Simulation summary

When cubic Ba2FeTaO6 in Fm-3m, cubic is calculated with r2SCAN+U, the magnetic moment is 0.00 μB per formula unit.
We ran DFT-PBEsol on orthorhombic CoAu5 in Cmmm, orthorhombic (remark: not the ground state) and found that its magnetic moment per formula unit is 1.73 μB.
We ran DFT-r2SCAN on KTc(SO4)2 in R-3 and found that its net magnetic moment is 2.00 μB per formula unit.
We ran DFT-r2SCAN on cubic Li7Pd4Ga5 in P-43m, cubic and found that its net moment is 0.00 μB/formula unit.
When Rb2CuAuCl6 in I4/mmm is calculated with r2SCAN+rVV10, the magnetic moment per formula unit is 0.00 μB.
We ran DFT-r2SCAN on tetragonal Ag4Cd3Zn in P4/mmm, tetragonal and found that its magnetic moment is 0.00 μB per formula unit.
When Ra4Mn3AmO12 in R-3m is calculated with r2SCAN+U, the total magnetic moment is 0.00 μB/formula unit.
When GdScSi in P4/nmm is calculated with r2SCAN+rVV10, the magnetic moment is 8.83 μB/formula unit.
We ran DFT-r2SCAN on tetragonal RhCu2Be3 in P4/mmm, tetragonal and found that its magnetic moment is 0.00 μB/formula unit.
We ran PBE0 on tetragonal RbIO4 in I41/a, tetragonal and found that its total magnetic moment is 0.00 μB/formula unit.
When tetragonal Hf3Si2N3 in I4/mmm, tetragonal is calculated with DFT-PBEsol, the net magnetic moment per formula unit is 0.00 μB.
When VCr2Co4Rh in I4/mmm is calculated with DFT-PBEsol, the magnetic moment per formula unit is 0.49 μB.